{"compound": "MgZnSe2", "space_group": "I-42d, No. 122", "method": "DFT (r2SCAN)", "cell volume [Å³]": 391.8, "number of formula units Z": 4}
{"compound": "CaGeF6", "space_group": "R-3, No. 148", "method": "DFT (r2SCAN)", "cell volume (hexagonal axes, 24 atoms) [Å³]": 343.7}
{"compound": "Cd3HgSe3Te", "space_group": "Cm, No. 8", "method": "DFT (r2SCAN)", "cell volume [Å³]": 488.2, "number of formula units Z": 2}
{"compound": "ordered Sn0.5Ge0.5Te", "space_group": "Cm, No. 8", "method": "DFT (LDA)", "cell volume [Å³]": 223.2, "number of atoms in the cell": 8, "volume per atom [Å³]": 27.89}
{"compound": "CGe5", "space_group": "P3m1, No. 156", "method": "PET-OMat-S (machine-learned potential)", "cell volume [Å³]": 119.2, "number of atoms in the cell": 6}
{"compound": "Sc3IrC4", "space_group": "Immm, No. 71", "method": "DFT (r2SCAN)", "cell volume [Å³]": 186.2, "number of formula units Z": 2}
{"compound": "CdIn2GeN4", "space_group": "Pmn2_1, No. 31", "method": "DFT (r2SCAN)", "cell volume [Å³]": 229.4, "number of atoms in the cell": 16}
{"compound": "ordered Cs1.5Rb0.5S", "space_group": "P-4m2, No. 115", "method": "DFT (LDA)", "cell volume (6 atoms) [Å³]": 237.2, "volume per atom [Å³]": 39.53}
{"compound": "defect chalcopyrite mercury gallium sulfide", "space_group": "I-4, No. 82", "method": "DFT (r2SCAN)", "cell volume [Å³]": 320.7, "number of atoms in the cell": 14}
{"compound": "cubic perovskite yttrium monoaluminate", "space_group": "Pm-3m, No. 221", "method": "DFT (PBE)", "cell volume [Å³]": 51.19, "number of atoms in the cell": 5}
{"compound": "Hg2CdZnS4", "space_group": "I-42m, No. 121", "method": "r²SCAN+rVV10", "cell volume (16 atoms) [Å³]": 379.4, "volume per atom [Å³]": 23.71}
{"compound": "Zr2PtNi", "space_group": "Amm2", "method": "PET-OMat-S (machine-learned potential)", "cell volume (Z = 2) [Å³]": 145.1}
{"compound": "Cd5ZnS4Te2", "space_group": "P3m1, No. 156", "method": "DFT (PBEsol)", "cell volume (Z = 1) [Å³]": 319.9, "volume per atom [Å³]": 26.66}
{"compound": "YScGaAl3N6", "space_group": "C2, No. 5", "method": "DFT (PBE)", "cell volume (Z = 2) [Å³]": 247.0}
{"compound": "CaY2Te3", "space_group": "P-3m1", "method": "DFT (LDA)", "cell volume (Z = 1) [Å³]": 169.3}
{"compound": "AlB3N4", "space_group": "Pmm2, No. 25", "method": "PBE+D3(BJ)", "cell volume (Z = 1) [Å³]": 79.15}
{"compound": "CdZn3Se2Te2", "space_group": "Cm, No. 8", "method": "DFT (r2SCAN)", "cell volume [Å³]": 434.2, "number of formula units Z": 2, "volume per atom [Å³]": 27.14}
{"compound": "SrAg2SnO4", "space_group": "P-1, No. 2", "method": "DFT (r2SCAN)", "cell volume (Z = 10) [Å³]": 1155, "volume per atom [Å³]": 14.44}
{"compound": "SnSi7C8", "space_group": "P3m1", "method": "GFN1-xTB (tight binding)", "cell volume [Å³]": 184.4, "number of atoms in the cell": 16}
{"compound": "Si7C", "space_group": "P-43m", "method": "Tersoff (force field)", "cell volume (8 atoms) [Å³]": 135.7}
{"compound": "WMoO6", "space_group": "Pm, No. 6", "method": "rev-vdW-DF2", "cell volume [Å³]": 101.8, "number of formula units Z": 1}
{"compound": "Be3HgS4", "space_group": "P-43m, No. 215", "method": "SCAN", "cell volume [Å³]": 135.0, "number of formula units Z": 1}
{"compound": "RaSmCdPSe2", "space_group": "Cmcm, No. 63", "method": "DFT (r2SCAN)", "cell volume (24 atoms) [Å³]": 695.0, "volume per atom [Å³]": 28.96}
{"compound": "CaAu2GeS4", "space_group": "I222, No. 23", "method": "PET-OMat-S (machine-learned potential)", "cell volume [Å³]": 414.1, "number of atoms in the cell": 16}